We ran r2SCAN+rVV10 on RbTcCl6 (R-3m) and found that its color coordinate L* is 52, its a* is -2, its b* (CIELAB color) is 4 and its CIELAB chroma is 4.
When Mn2RhS6 (C2/m) is calculated with r2SCAN+rVV10, the calculated density is 4.12 g/cc.
We ran r²SCAN on Gd3OSF5 (Pm) and found that its closest Gd–O contact distance is 2.26 angstrom, its closest Gd–F contact distance is 2.30 angstrom and its closest Gd–S contact distance is 2.89 angstrom.
We ran r2SCAN+U on Ca2Co3O8 (P-1) and found that its Ca-projected mean phonon frequency is 234 cm^-1, its Co-projected mean phonon frequency is 351 cm^-1 and its O-projected mean phonon frequency is 477 cm^-1.
When Cd7CoCr22S40 (C2) is calculated with r²SCAN, the maximum atomic magnetic moment μ_max is 3.21 Bohr magnetons, the magnetization is 0.57 T and the energy change from FM to the most stable non-FM ordering is -8 meV per magnetic atom.
We ran LDA on a gallium-on-tin substitution (next to 4 Sn) in ordered Si0.5Sn0.5 (I-4m2) (1 in 25) and found that its electronic DOS in a window of about ±0.4 eV centered on the Fermi energy is 0.123 states/eV per atom.
When Ti5In6 (Immm) is calculated with r²SCAN, the Ti 3d electron count per atom (filled states) is 3.0, the centroid of the occupied Ti 3d PDOS (E_F = 0) is -1.35 eV, the In 5s electron count per atom (filled states) is 1.1, the centroid of the occupied In 5s PDOS (E_F = 0) is -6.20 eV, the In 5p electron count per atom (filled states) is 2.3 and the centroid of the occupied In 5p PDOS (E_F = 0) is -3.10 eV.
We ran r2SCAN+rVV10 on calcium phosphide (Ca3P2) (C2/m) and found that its frequency of the highest phonon mode is 366 cm^-1, its highest zone-centre LO frequency is 366 cm^-1, its average phonon wavenumber is 192 cm^-1, its first-moment Debye temperature is 369 K, its max. phononic bandgap width is 0 cm^-1 and its zero-point energy is 35.8 meV atom⁻¹.
We ran r²SCAN on Li2RaGeSe4 (I-42m) (-0.8% biaxial strain in the (001) plane) and found that its lowest optical-branch frequency at the BZ center (negative for an imaginary mode) is 55.25 cm^-1.
We ran r2SCAN+rVV10 on Fe2PdS4 (P21/c) and found that its maximum atomic magnetic moment μ_max is 3.31 Bohr magnetons, its magnetization is 0.00 T and its energy change from FM to the most stable non-FM ordering is -493 meV per magnetic atom.
We ran r2SCAN+rVV10 on MnAsS4(100) (C2/m) (top layer 2 S, then MnAs) and found that its surface formation energy is 0.16 J m⁻².
When Ba2BiAs2 (Immm) is calculated with r2SCAN+rVV10, the reflectivity at 450 nm is 42 %, the reflectivity at 550 nm is 43 %, the reflectivity at 633 nm is 47 % and the reflectivity at 650 nm is 47 %.
We ran r2SCAN shifted to the HSE06 gap on In2Nb3F9 (C2/m) and found that its refractive index n_b at 589 nm is 4.64, its refractive index at 589 nm nearly parallel to a* is 5.63 and its refractive index at 6° from [001] at a wavelength of 589 nm is 5.43.
When ScHf3N5 (Cm) is calculated with r²SCAN, the calculated density is 9.32 g/cc, the energy relative to competing phases is 41 meV atom⁻¹ and the cohesive energy of the solid is 7.13 eV/atom.
We ran HSE06 on RbAgPdCl6 (P312) and found that its theoretical minimum direct band gap is 1.79 eV and its theoretical band-gap energy (incl. SOC) is 1.68 eV.
We ran r²SCAN on ordered ZrPd2Ga0.5Al0.5 (P-3m1) and found that its worst-axis resistivity scaling figure of merit ρ_0 × λ is 16.7 ×10⁻¹⁶ Ω m².
We ran r²SCAN on the (010) surface of Ag3O4 (P21/c) (ending in O over Ag and O) and found that its surface formation energy is 1.04 J m⁻².
When Co2NiPd2Al5 (P-1) is calculated with MACE-MPA-0 (machine-learned potential), the lowest optical-branch frequency at the BZ center (negative for an imaginary mode) is 95.12 cm^-1.
We ran r²SCAN on Ba2Rh3IrO12 (R3m) and found that its magnetization is 0.17 T and its Fermi-level spin polarization is -54 %.
We ran r²SCAN on CuInMo2O8 (C2/c) and found that its ε(0) is 22.3.
We ran LDA+U on cuprous oxide (Cu2O) (Pn-3m) and found that its theoretical maximum gap around the Fermi energy is 0.814 eV and its theoretical electronic gap between occupied and empty levels is 0.814 eV. Experimentally, it has a band gap of 2.2 eV (0 K).
When Mn9Co2Pt (P-3m1) is calculated with TM (remark: doubtful: it includes the strain energy of another functional's geometry), the mixing enthalpy with respect to Pm-3m Mn3Co and Pm-3m Mn3Pt is 33.01 meV atom⁻¹.
When Sr2FeZrO6 (P4/mmm) is calculated with r2SCAN+U, the formation energy per atom is -2.91 eV/atom.
When Ni2Be2Si (P-4c2) is calculated with r²SCAN, the atomic volume is 10.5 Å3/atom.